First-principles data

| crystal | space group | functional | remark | result |
|---|---|---|---|---|
| RbLaSn2O6 | P4/mmm | GGA-PBEsol | - | unit-cell volume 135.9 Å³; number of atoms in the cell 10 |
| Ga₂TaNbO₈ | Cmmm, #65 | SevenNet-l3i5 (machine-learned potential) | - | unit-cell volume 272.5 Å³; number of formula units Z 2; volume per atom 11.36 Å³ |
| ZnMnTe₂ | P3̄m1, #164 | PET-OMat-S (machine-learned potential) | not the ground state | unit-cell volume (Z = 1) 97.44 Å³ |
| La₂AgSi | Amm2, #38 | r²SCAN | - | unit-cell volume (8 atoms) 222.1 Å³ |
| Ta2WMo3C6 | Cm | GGA-PBE | - | unit-cell volume (24 atoms) 257.4 Å³; volume per atom 10.73 Å³ |
| Pb4SSe3 | R-3m | GGA-PBEsol | - | unit-cell volume (hexagonal axes) 664.5 Å³; number of formula units Z 3 |
| CrMo4 | R-3m | DFT-LDA | - | unit-cell volume (hexagonal axes) 215.7 Å³; number of formula units Z 3 |
| Cu₂Si | Immm, #71 | PET-OMat-S (machine-learned potential) | - | unit-cell volume 73.60 Å³; number of atoms in the cell 6 |
| TaNbPd | P4/nmm | r2SCAN+SOC | - | unit-cell volume (Z = 2) 101.4 Å³; volume per atom 16.90 Å³ |
| KNi₅BeAs₂ | P4/mmm, #123 | r²SCAN | - | unit-cell volume 135.3 Å³; number of formula units Z 1 |
| NaBi2 | Fd-3m | PET-OMat-S (machine-learned potential) | - | unit-cell volume (24 atoms) 831.9 Å³ |
| SrZn₂N₂ | P3̄m1, #164 | GGA-PBEsol | - | unit-cell volume (Z = 1) 66.25 Å³ |
| BiCuOTe | P4/nmm, #129 | r²SCAN | - | unit-cell volume (8 atoms) 156.4 Å³ |
| Ti₄MnBi₂ | I4/mcm, #140 | r2SCAN+rVV10 | - | unit-cell volume 552.2 Å³; number of atoms in the cell 28 |
| ZrTa2PdZn2 | I4mm | HSE | - | unit-cell volume 406.9 Å³; number of formula units Z 4 |
| Ag2CrF8 | P-1 | r²SCAN | - | unit-cell volume 139.7 Å³; number of atoms in the cell 11 |
| Na₂PbCdCl₆ | R3, #146 | SevenNet-l3i5 (machine-learned potential) | - | unit-cell volume (hexagonal axes) 834.1 Å³; number of atoms in the cell 30 |
| Hf₃MoIr₂ | Cmmm, #65 | r²SCAN | - | unit-cell volume (Z = 2) 209.4 Å³ |
| Mo₃W₅N₈ | C2/m, #12 | MACE-MPA-0 (machine-learned potential) | - | unit-cell volume 317.8 Å³; number of formula units Z 2 |
| CrCo2Pt3 | Cmmm | r²SCAN | - | unit-cell volume (Z = 4) 331.2 Å³; volume per atom 13.80 Å³ |
| MgCu2SnTe3Se | Cm | r²SCAN | - | unit-cell volume (16 atoms) 454.5 Å³ |
| ScCu₂AlO₄ | P3̄m1, #164 | GGA-PBEsol | - | unit-cell volume 90.21 Å³; number of atoms in the cell 8 |
| Pt₉Ga₂Sn | P4/mmm, #123 | r²SCAN | - | unit-cell volume 184.6 Å³; number of atoms in the cell 12 |
| IrCoAl2 | P4/mmm | CHGNet 0.3.0 (machine-learned potential) | - | unit-cell volume 50.91 Å³; number of formula units Z 1 |